We ran r2SCAN+SOC on RbAgMnSe2 in Cmme and found that its magnetic anisotropy constant is 0.18 MJ/m³ and its magnetic anisotropy energy is 0.15 meV per magnetic atom.

When ZrO2 (monoclinic, P21/c) is measured, the mean surface energy is 1.9 J/m² (surface enthalpy, derived from calorimetric data). When the (110) face of zirconium dioxide (ZrO2) in C2/m is calculated with r²SCAN, the surface energy is 0.92 J/m².

When lanthanum chromite (LaCrO3) in R-3c (T = 600 K) is calculated with r2SCAN+U, the cubic forces at classical thermal displacements percent of harmonic is 19, the four phonon percent of heat carrying phonons scattering is 26 and the tunnelling percent of conductivity is 27.

We ran r2SCAN+rVV10 on Li2AgVS4 in P-42m and found that its energy above hull is 37 meV/atom, its cohesive energy is 3.92 eV/atom and its density is 2.48 g/cm³.

We ran r²SCAN on CuNbO3F in P-1 (T = 600 K) and found that its frequency below which heat is carried (50%) is 69 cm-1 and its frequency below which heat is carried (90%) is 331 cm-1.

We ran GGA-PBEsol on a neutral Zr vacancy (14-fold site) in ScZr4N in P-1 (36-atom cell, from the pure elements) and found that its defect formation energy is 3.59 eV.

We ran r2SCAN+D3(BJ) on H2GaCl5 in P1 (remark: doubtful) and found that its hole mass (harmonic mean over directions) is 2.489 m_e.

When Ca4YZn5 in P4/mmm is calculated with r²SCAN, the wavelength (dip in reflectance) is 580 nm and the reflectance (dip in reflectance) is 44 %.

We ran r²SCAN on a dilute Si solute in ThCr2Si2-type BaRu2As2 in I4/mmm (remark: it replaces As; with a chemical potential of -1.35 eV for the replaced atom) and found that its heat of solution from its element is -1.02 eV.

When Gd3AlO6 in Cmc2_1 (T = 300 K) is calculated with r²SCAN, the frequency below which heat is carried in 100 nm grains (50%) is 65 cm-1 and the frequency below which heat is carried in 100 nm grains (90%) is 291 cm-1.

We ran PBEsol+DMFT at 600 K with a fixed double counting, paramagnetic on ZrRh3Ge2 in P63/mmc and found that its paramagnet's gap by DMFT is 0.0 eV, its mass enhancement by DMFT is 1.05, its electronic heat capacity coefficient γ by DMFT, per formula unit is 4.4 mJ/(mol K²), its instantaneous local moment by DMFT is 1.21 μB and its lasting local moment by DMFT is 0.06 μB.

We ran r2SCAN0 on β-lithium aluminide and found that its volume is 15.8 Å³ per atom.

We ran SevenNet-0 (machine-learned potential) on YTeF in P6_3/mmc (uniaxially strained by +2.4% along [11-20]) and found that its energy relative to the unstrained cell is 2.043 meV/atom and its uniaxial stress, positive in tension is 1.129 GPa.

We ran r²SCAN on ZnCrSnSe4 in Imma and found that its sizes of spin moments (with spin-orbit coupling, Cr) is 3.08 μB and its net spin moment (with spin-orbit coupling) is 2.95 μB per formula unit.

Experimentally, CoTe2 (marcasite, Pnnm) has a density of 8 g/cm³ (from X-ray cell) and a cohesive energy of 3.1 eV per atom (atomization enthalpy at 298 K, emf cell). We ran r2SCAN+rVV10 on 1T-cobalt ditelluride and found that its density is 7.74 g/cm³, its energy above competing phases is 21 meV/atom, its cohesive energy is 3.50 eV/atom and its states at Fermi level is 0.45 per eV per atom.

We ran r2SCAN+rVV10 on CaInP in P3m1 and found that its electron density of states mass is 1.3 m_e, its effective density of conduction states at 300 K is 3.8e+19 per cm³, its distance to the next conduction band is 0.54 eV, its hole mass is 0.33 m_e, its hole density of states mass is 0.52 m_e and its effective density of valence states at 300 K is 9.5e+18 per cm³.